Computed values

## MoSiC2 (space group R3m)
DFT-PBEsol results
volume of the unit cell (hexagonal axes): 137.8 Å³
number of atoms in the cell: 12
volume per atom: 11.48 Å³

## Mg2Si2P2SbAs (space group P1)
r²SCAN+D4 results
volume of the conventional unit cell: 186.2 Å³
number of atoms in the cell: 8